formula  symmetry  case  method  remark  result
zinc nickel vanadium oxide ZnNiVO$_{4}$  C222$_{1}$, orthorhombic  -  r2SCAN+U  -  hole mass (along b) 7.5 m_e; hole mass (along c) 9.4 m_e
K$_{10}$O$_{3}$I$_{4}$  I4/mmm, tetragonal  -  r2SCAN+rVV10  -  energy above hull 0.0 meV/atom; cohesive energy 2.86 eV/atom; density 2.99 g/cm³; formation energy with spin-orbit coupling -1.469 eV/atom
barium neodymium manganese oxide Ba$_{4}$NdMn$_{3}$O$_{12}$  R$\bar{3}$m, rhombohedral  -  r2SCAN+U  4f moments left out  log moment slope with log volume 0.72; hydrostatic bulk modulus 113 GPa
GaIn$_{3}$Pt$_{4}$Nb$_{3}$Ta  P$\bar{4}$2m, tetragonal  -  r2SCAN+rVV10  -  density 11.73 g/cm³; cohesive energy 5.90 eV/atom
ZnSbI  Cmcm, orthorhombic  -  r2SCAN+D3(BJ)  -  energy of formation -0.48 eV per atom
copper tin chloride Cu$_{2}$SnCl$_{6}$  R$\bar{3}$, rhombohedral  -  PET-OMat-S+D3(BJ) (machine-learned potential)  -  lowest optical phonon at the zone centre (negative if imaginary) 60.01 cm⁻¹
barium indium germanide BaInGe$_{2}$  Pnma, orthorhombic  -  r2SCAN  -  energy of formation -0.41 eV per atom
NiZn2Al  P63/mmc  -  r2SCAN  -  absorption of a small sphere in water (400 to 700 nm) 12 μm²/μm³; absorption of a small sphere in water (700 to 1350 nm) 7.6 μm²/μm³
intermetallic Y$_{4}$Ag$_{2}$InGa  R$\bar{3}$m, rhombohedral  Ga$_{\mathrm{Y}}^{0}$ (14-fold site), supercell of 32 atoms  HSE06  -  density of states within about 0.4 eV of the Fermi level 0.482 states/eV per atom
intermetallic Pd$_{2}$Cu$_{3}$Ni$_{2}$  R3m, rhombohedral  -  SevenNet-0 (machine-learned potential)  without LO-TO splitting  top optical phonon 265 cm⁻¹
Bi$_{3}$S$_{3}$O$_{2}$  I4/mmm, tetragonal  +3% axial strain in the [100] direction  HISS  -  calculated smallest direct gap 0.848 eV
NiRhAl2  P4/mmm  (101) surface, no spin  r2SCAN  -  surface energy 2.24 J/m²